Simulation summary

crystal, symmetry, system, theory, remark, result
LuNiCuZn, R3m, -, PET-OMat-S (machine-learned potential), -, elastic constant C44 28.28 GPa; Poisson's ratio ν_H in the Hill approximation 0.321; longitudinal wave velocity of the polycrystalline aggregate 3.711 km/s; polycrystalline shear wave velocity 1.907 km/s; Debye temperature Θ_D from the average sound velocity 250.8 K
AgIn₃P₂Se₂, P4̄m2, -, r2SCAN with spin–orbit coupling, "The undoped crystal's own electrons and holes change the coefficient by 10 μV/K or more up to 10¹⁸ per cm³ at 600 K and up to 10¹⁹ at 900 K, and the second set's often at heavier doping and lower temperature too. Those values, of which some even have their sign reversed, hang on the gap, and on giving electrons and holes the same relaxation time. r2SCAN usually makes a gap too narrow. HSE06 gives these bands a gap of 0.92 eV", intrinsic carrier concentration n_i at T = 300 K 6.8e+14 per cm³; intrinsic carrier concentration n_i at T = 600 K 2e+17 per cm³; intrinsic carrier concentration n_i at T = 900 K 1.8e+18 per cm³
trigonal Ag₂BaS₂ (0001) on rhombohedral MoS₂ (0001), -, -, r2SCAN+rVV10 with HSE06 band edges, -, band offset VBM(Ag₂BaS₂) − VBM(MoS₂) 0.31 eV; band offset CBM(Ag₂BaS₂) − CBM(MoS₂) 0.89 eV
VCrPt6, P4/mmm, -, DFT (r2SCAN), -, compression modulus 247 GPa
Ta₂VSe₂S₄, Cm, -, r2SCAN+rVV10 shifted to the HSE06 gap, -, calculated absorption onset energy minus bandgap 0.01 eV; lowest photon energy with direct absorption coefficient α_dir ≥ 10 μm⁻¹ 1.06 eV; α_dir(589 nm) 15 per μm; limiting efficiency of a 0.5-micrometre-thick solar cell based on the direct absorption spectrum 31.3 %
Rh₂SbTe₂, P6₃/mmc, -, r2SCAN+rVV10, -, "ε″ (interband, 0.5 eV) 49; ε″ (interband, 0.75 eV) 35; ε″ (interband, 1 eV) 39; ε″ (interband, 1.25 eV) 36; ε″ (interband, 1.5 eV) 26; ε″ (interband, 2 eV) 15"
Li₂GaAlSe₄, I4̄, for T = 300 K, DFT (r2SCAN), -, κ_ph ∥ a 8.8 W m-1 K-1; lattice thermal conductivity κ_l in the b direction 8.8 W m-1 K-1; κ_lat (c axis) 12 W m-1 K-1
(110) Nd₅AgSe₈ surface, I4̄, -, r2SCAN+rVV10, -, surface energy per unit area 0.69 J/m2